DFT results

We ran PBEsol, quasi-harmonic to first order, at constant pressure, with the electrons' part, if any on AcB2C2 in I4/mcm and found that its isobaric heat capacity C_p at 300 K (PBEsol) is 74.0 J/(mol K).
When NbPdPt in Imm2 is calculated with PBEsol, quasi-harmonic to first order, at constant pressure, with the electrons' part, if any, the isobaric heat capacity C_p at 300 K (PBEsol) is 74.1 J/(mol K).